DFT results

- ordered CdTe0.8Se0.2 (I-4, tetragonal): r²SCAN+rVV10 B0 45 GPa
- potassium magnesium chloride K2MgCl4 (I4/mmm, tetragonal): r²SCAN+rVV10 B0 27 GPa
- yttrium vanadium oxide YVO4 (I4_1/amd, tetragonal): MACE-MPA-0 (machine-learned potential) B0 132 GPa; vs measured: bulk modulus 138 GPa
- La4Au3Li intermetallic (P4/mmm, tetragonal): DFT-r2SCAN B0 46 GPa
- zirconium tantalum titanium silicide ZrTaTiSi6 (P2, monoclinic): DFT-PBEsol B0 163 GPa
- low-temperature orthorhombic La2NiO4: r²SCAN+U B0 141 GPa
- CeRuSn (C2/m): DFT-r2SCAN B0 87 GPa
- LiNiO2 (I41/a): r²SCAN+U B0 139 GPa